Crystal; Symmetry; Method; Remark; Result
Cd2V2O7; C2/m; DFT (r2SCAN); -; "unit cell volume 309.3 Å³; number of formula units Z 2; volume per atom 14.06 Å³"
Be3BrF5; P1; DFT (r2SCAN); -; conventional cell volume (Z = 1) 128.2 Å³
SnPb5S3TeSe2; Cm, no. 8; PET-OMat-S (machine-learned potential); -; "volume of the conventional unit cell 702.6 Å³; number of formula units Z 2; volume per atom 29.28 Å³"
barium iron rhodium phosphide BaFeRhP2; I-4m2, no. 119; rev-vdW-DF2; -; cell volume (Z = 2) 187.1 Å³
C54-TiSi2; -; PET-OMAD-S (machine-learned potential); -; "volume of the unit cell 330.9 Å³; number of atoms in the cell 24; volume per atom 13.79 Å³"
Hf2Zr2TiN5; R-3m; rSCAN; -; "unit cell volume (hexagonal axes) 339.7 Å³; number of formula units Z 3"
SbTaC2; P3m1, no. 156; DFT (LDA); -; "unit cell volume 201.9 Å³; number of formula units Z 3; volume per atom 16.82 Å³"
CaYPd4Si2P2; P4mm, no. 99; DFT (r2SCAN); -; unit cell volume (Z = 1) 168.1 Å³
InAlPSb; R3m, no. 160; DFT (PBE); -; "cell volume V (hexagonal axes, 12 atoms) 335.6 Å³; volume per atom 27.97 Å³"
ScTeCl; Pmmn, no. 59; HSE06+D3; -; unit cell volume (Z = 2) 174.6 Å³
barium lead scandium oxide BaPbSc4O8; Pm, no. 6; SevenNet-l3i5 (machine-learned potential); -; "unit cell volume 265.6 Å³; number of atoms in the cell 14"
Ga5Al2P3Sb4; R3m, no. 160; DFT (r2SCAN); -; conventional cell volume (hexagonal axes, Z = 3) 1056 Å³
Ba2Si5N8; Pmn21, no. 31; DFT (r2SCAN); -; cell volume (Z = 2) 378.3 Å³
intermetallic SrIrZnSn; R3m, no. 160; DFT (r2SCAN); -; "unit-cell volume (hexagonal axes) 289.6 Å³; number of atoms in the cell 12"
NaCa3CeV3O13; P-1, no. 2; r2SCAN+U; -; cell volume (42 atoms) 568.3 Å³
La4Po3Te; Pm-3m, no. 221; PET-MAD-S 1.6 (machine-learned potential); -; unit cell volume (Z = 1) 281.4 Å³
bismuth magnesium telluride Bi2Mg15Te12; R-3, no. 148; r2SCAN+rVV10; -; "unit cell volume (hexagonal axes) 2829 Å³; number of formula units Z 3"
SbGa3Se4TeS; Cm, no. 8; hybrid DFT (HSE06); -; unit cell volume (20 atoms) 576.5 Å³
SrAl5Si; P4/mmm; DFT (r2SCAN); -; "cell volume V 148.0 Å³; number of formula units Z 1"
molybdenum phosphide MoP; P-6m2, no. 187; DFT (LDA); -; "unit cell volume 27.83 Å³; number of formula units Z 1; volume per atom 13.92 Å³"
orthorhombic ZnSb; Pbca; r2SCAN+rVV10; -; volume of the unit cell (16 atoms) 384.6 Å³
intermetallic TaPdAg; I4mm, no. 107; DFT (r2SCAN); -; "unit cell volume 98.52 Å³; number of formula units Z 2"
Ta3W2Rh; P4/mmm; HISS; -; "unit cell volume 98.43 Å³; number of atoms in the cell 6"
scandium titanium aluminum oxide Sc2TiAlO6; P4/mmm, no. 123; DFT (PBE); -; "unit cell volume 105.9 Å³; number of formula units Z 1"
ThNbN3; R3c; DFT (r2SCAN); -; "unit-cell volume (hexagonal axes) 402.3 Å³; number of formula units Z 6"
intermetallic Nb4CuAg; P4mm, no. 99; hybrid DFT (HSE06); -; unit-cell volume (Z = 1) 101.4 Å³
Sr3Mn2Sb2Te2; P-3m1, no. 164; DFT (r2SCAN); -; volume of the unit cell (Z = 1) 293.8 Å³
sodium lithium copper telluride NaLiCu2Te2; P-3m1, no. 164; WC; -; "cell volume V (6 atoms) 123.9 Å³; volume per atom 20.65 Å³"
In6BiSbTe4; C2/m, no. 12; DFT (r2SCAN); -; "unit cell volume (Z = 2) 716.3 Å³; volume per atom 29.84 Å³"
In2Al2NP3; Amm2, no. 38; GFN1-xTB (tight binding); -; unit-cell volume (Z = 2) 342.4 Å³
HoMgIn; P-62m; DFT (r2SCAN); -; "unit cell volume (9 atoms) 224.4 Å³; volume per atom 24.93 Å³"
CdCl2-type NiI2; R-3m; revTPSS; it relaxed far from the starting structure; "cell volume V (hexagonal axes) 342.0 Å³; number of formula units Z 3"